r2SCAN+SOC predicts that Hf2ZnN (P63/mmc) has a unit cell volume of 124.0 Å³ and a number of formula units Z of 2. hybrid DFT (HSE06) predicts that shandite-type Rh3In2S2 has a cell volume V (hexagonal axes, 21 atoms) of 370.6 Å³ and a volume per atom of 17.65 Å³. DFT (r2SCAN) gives hexagonal BaO (P-6m2, No. 187) a volume of the unit cell of 41.04 Å³, a number of formula units Z of 1 and a volume per atom of 20.52 Å³. DFT (r2SCAN) gives orthorhombic CsAg2Cl3 (Cmcm, No. 63) a cell volume (Z = 4) of 738.6 Å³. DFT (LDA) gives AlB3N4 (Amm2) a volume of the conventional unit cell (32 atoms) of 307.3 Å³. DFT-PBEsol gives monoclinic KLiZn3O4 (Cm, No. 8) a cell volume (Z = 2) of 219.6 Å³ and a volume per atom of 12.20 Å³. AM05 gives NaLiBi2O6 (R32) a cell volume (hexagonal axes, 30 atoms) of 401.6 Å³. DFT-PBE gives ErSi (Cmcm) a unit-cell volume of 167.9 Å³ and a number of atoms in the cell of 8. Buckingham (force field) gives TiO2(B) a unit-cell volume (Z = 8) of 286.5 Å³ and a volume per atom of 11.94 Å³. vdW-DF2 predicts that rhombohedral LiNCO (R3m, No. 160) has a unit cell volume (hexagonal axes) of 133.9 Å³ and a number of formula units Z of 3. PET-OMAD-S (machine-learned potential) gives CrB-type NbB a unit cell volume of 89.89 Å³ and a number of atoms in the cell of 8. r2SCAN+rVV10 gives monoclinic ThZrBi (C2/m, No. 12) a unit-cell volume (12 atoms) of 345.4 Å³ and a volume per atom of 28.78 Å³. DFT-PBEsol gives monoclinic Ti4V3N7 (C2/m, No. 12) a unit cell volume of 250.3 Å³ and a number of atoms in the cell of 28. SevenNet-l3i5+D3(BJ) (machine-learned potential) predicts that orthorhombic C4H12Si (Pnma, No. 62) has a volume of the conventional unit cell of 611.5 Å³ and a number of formula units Z of 4. DFT (r2SCAN) gives MgAuZn (Cmcm) a volume of the conventional unit cell of 210.1 Å³ and a number of formula units Z of 4. DFT (r2SCAN) gives Al5As4Sb (I-4m2) a conventional cell volume of 482.2 Å³ and a number of formula units Z of 2. SevenNet-l3i5+D3(BJ) (machine-learned potential) gives Ti2Si3C5 (R3m) a cell volume V (hexagonal axes, 30 atoms) of 335.5 Å³ and a volume per atom of 11.18 Å³. hybrid DFT (HSE06) gives rhombohedral Cs4B6Bi5Sb6 (R3, No. 146) a cell volume V (hexagonal axes, Z = 6) of 4646 Å³. DFT (LDA) predicts that cubic LiLuNiSi (F-43m, No. 216) has a unit cell volume of 215.7 Å³ and a number of formula units Z of 4. DFT-PBEsol gives MgZrRhCu (F-43m) a unit-cell volume (16 atoms) of 255.6 Å³ and a volume per atom of 15.98 Å³. DFT-PBE predicts that cadmium dolomite (Mg0.5Cd0.5CO3) has a unit-cell volume (hexagonal axes) of 322.4 Å³ and a number of atoms in the cell of 30. DFT (r2SCAN) gives orthorhombic Sr2Pt (Pnma, No. 62) a cell volume V of 374.4 Å³ and a number of formula units Z of 4. DFT-PBEsol predicts that cubic BaSr3Pd (Pm-3m, No. 221) has a cell volume of 219.3 Å³ and a number of formula units Z of 1. rMS-RPBEl gives trigonal PbGe2Se2Te (P3m1, No. 156) a cell volume V of 158.5 Å³ and a number of atoms in the cell of 6.